First-principles data

r2SCAN gives LiSnO(AsO4) [C2/c] a principal component of the electric field gradient at the arsenic site of -1.99 ×10²¹ V/m², an asymmetry parameter of the electric field gradient at As of 0.95, a modulus of the arsenic nuclear quadrupole coupling e²Qq/h of 14.9 MHz and a maximum arsenic nuclear quadrupole resonance (NQR) frequency of 8.53 MHz. r²SCAN-L predicts that the (100) surface of YRh2Zn2 [P4/mbm] (18.0 Å film) (remark: doubtful: it includes the strain energy of another functional's geometry) has a surface energy γ of 1.72 J/m2. r2SCAN predicts that V2ReH [I-4m2, No. 119] has a mass density of 11.08 g cm⁻³, an energy above the convex hull of competing phases of 90 meV atom⁻¹ and a total density of states (TDOS) at EF of 0.38 per eV per atom. r²SCAN+rVV10 with HSE06 band edges predicts that a Te-on-Se antisite in ordered ZnTe0.5Se0.5 [R3m, No. 160] (in the growth limit that most favours this defect) (remark: Its formation energy is below zero at every Fermi level, so either the crystal takes up this defect in bulk, or a competing phase that would limit it isn't listed) has a formation energy (EF = Eg/2) of -0.18 eV. r²SCAN+U gives Na3Co(CO3)(PO4) [P2_1, No. 4] a linear pressure coefficient of Eg of -5.2 meV/GPa, a computed change in band gap per unit volumetric strain of 0.36 eV, a computed direct band gap deformation potential ∂Eg,dir/∂ln V of 0.35 eV, a logarithmic derivative of the magnetic moment with respect to volume of 0.02 and an inverse volume compressibility of 68.9 GPa. r2SCAN predicts that FrPaO3 [Pm-3m, No. 221] has a number of 6d electrons per protactinium atom in filled states of 1.7, an occupied Pa 6d band centre relative to the VBM of -3.04 eV, a number of 5f electrons per protactinium atom in filled states of 1.5, an occupied Pa 5f band centre relative to the VBM of -1.66 eV, a number of 2p electrons per oxygen atom in filled states of 4.7 and an occupied O 2p band centre relative to the VBM of -1.73 eV. r2SCAN predicts that MgCuAgGa [F-43m] (remark: metallic, and in good metals electrons carry most of the heat) has a ratio of bulk to shear moduli (K/G) of 3.42, a longitudinal speed of sound of 4.26 km s⁻¹, a transverse speed of sound of 1.95 km s⁻¹, an average elastic wave velocity vm of 2.20 km s⁻¹, a characteristic Debye temperature Θ of 263 K and a minimum phonon thermal conductivity of 0.73 W/mK. HSE06 gives Sr3BrCl5 [C2/m, No. 12] a computed Eg (direct) of 6.28 eV and a computed band gap with SOC of 6.25 eV. HSE06 predicts that C9H23N3Si [P-1] has a computed energy gap of 5.35 eV. r2SCAN gives Fr2ZrW3O12 [C2, No. 5] an energy above the convex hull of 0.0 meV atom⁻¹, a mass density of 7.31 g cm⁻³ and a ΔHf (incl. SOC) of -2.615 eV per atom. r2SCAN predicts that WFe3Ir4 [C2/m, No. 12] has a number of 5d electrons per tungsten atom in filled states of 4.9, an occupied W 5d band centre relative to EF of -3.70 eV, a number of 3d electrons per iron atom in filled states of 6.5, an occupied Fe 3d band centre relative to EF of -3.44 eV, a number of 5d electrons per iridium atom in filled states of 8.0 and an occupied Ir 5d band centre relative to EF of -3.50 eV. r²SCAN+U predicts that Li4Co3Fe(PO4)4 [Pm] has a depth of the other spin channel's band edge below the valence band maximum of 0.83 eV and a CBM offset between the two spin channels of 0.07 eV. PBEsol gives a neutral missing Zn atom (site 2 of 3) in Pd4AuZn5 [P4/mmm, No. 123] (40 atoms per supercell, pure elements as reference) a defect formation enthalpy ΔHf of 1.15 eV. HSE06 predicts that tetragonal spinel CuRh2O4 has a formation energy of -0.85 eV per atom. HSE06 gives CaSbF6 [R-3, No. 148] a computed energy gap of 1.54 eV. r²SCAN+U gives SrBiPuO6 [P-31c] an energy above the convex hull of 130 meV atom⁻¹ and a mass density of 7.10 g cm⁻³. r2SCAN gives TaPdP2 [Pnma, No. 62] an interband contribution to ε2 at 0.5 eV of 41, an interband contribution to ε2 at 0.75 eV of 32, an interband contribution to ε2 at 1 eV of 34, an interband contribution to ε2 at 1.25 eV of 32, an interband contribution to ε2 at 1.5 eV of 30 and an interband contribution to ε2 at 2 eV of 19. r²SCAN+rVV10 gives the 193Ir Mössbauer effect in Ca2LaIr [Cmcm, No. 63] an Ir isomer shift δ (vs. Ir metal) of 2.67 mm/s. PBEsol gives S substituting for Se (site 1 of 3) in a sheet of W2Se3Te (8.33% S) a mean density of states in a window of roughly ±0.4 eV centred on EF of 0.234 states/eV per atom. HSE06 gives C7H8CuN4S2 [P-1, No. 2] a computed energy gap of 2.24 eV. r²SCAN+rVV10 gives C10H8Br2CdI2N2 [P2_1/c, No. 14] a number of 2p electrons per carbon atom in filled states of 2.8, an occupied C 2p band centre relative to the VBM of -5.66 eV, a number of 5p electrons per iodine atom in filled states of 5.6, an occupied I 5p band centre relative to the VBM of -1.25 eV, a number of 4p electrons per bromine atom in filled states of 5.0 and an occupied Br 4p band centre relative to the VBM of -2.81 eV. r²SCAN+rVV10 predicts that C16H14CdO7 [P-1] has an energy above the convex hull of 185 meV atom⁻¹, a cohesive energy of 5.08 eV per atom and a mass density of 2.11 g cm⁻³. r2SCAN gives Sc3SiC [Pm-3m, No. 221] (wavelength: 365, thickness: 10) a reflectivity difference ΔR between polarisations at λ = 365 nm of 0 points. Stillinger-Weber (force field) gives Cd2Zn2S3Te [P3m1, No. 156] a volume per atom of 24.4 A^3/atom. r2SCAN gives Tl2SnPbSe3 [Cm] a volume per atom of 30.9 A^3/atom. r2SCAN gives HgZn5S6 [C222, No. 21] a mass density of 4.855 g cm⁻³, an average nearest-neighbor distance of 2.355 Å, a length of lattice vector a of 5.476 Å, a b-axis length of 16.42 Å, a c-axis lattice parameter of 5.476 Å and an average distance from the S site to its 4 nearest neighbors of 2.373 Å. r2SCAN gives Ag6RuF12 [R-3] a shear modulus μ of 8.5 GPa, a Young's modulus E of 24.1 GPa, a ν of 0.42, a mass density of 5.65 g cm⁻³, an inverse volume compressibility of 49.0 GPa and a universal anisotropy of 0.74. r²SCAN+rVV10 and r²SCAN gives AlSiAsS [P3m1, No. 156] an electron Fröhlich coupling constant of 0.257, an electron polaron binding energy of 13 meV, a polaronic electron mass of 0.56 m₀, a hole polaron coupling constant (Froehlich alpha) of 0.320, a binding energy E_pol of a hole polaron of 16 meV and a hole polaron effective mass of 0.60 m₀. HSE06 predicts that HfTa2MoC4 [C2/m, No. 12] has a computed energy gap of 0.00 eV. r²SCAN+rVV10 and r²SCAN gives BiScS2 [P1, No. 1] a piezoelectric stress coefficient e33 maximized over crystal orientation of 1.69 C/m², a magnitude of the hydrostatic piezoelectric strain constant of 16.4 pC/N, a max. thickness-mode k² of 10.8 %, a peak electromechanical coupling k² of the shear thickness mode of 16.7 %, a largest effective transverse piezoelectric coefficient of a clamped film of 0.92 C/m² and a maximum thin-film energy harvesting figure of merit of 3.9 GPa. r2SCAN predicts that Pd5TlSe [P4/mmm, No. 123] has a formation energy of -0.26 eV per atom. PBEsol predicts that SrNi2As2 [I4/mmm, No. 139] ((100) in-plane biaxial strain of +3%, no out-of-plane cell relaxation) has a frequency of the lowest Γ-point optical mode (negative values denote imaginary frequencies) of -60.85 1/cm.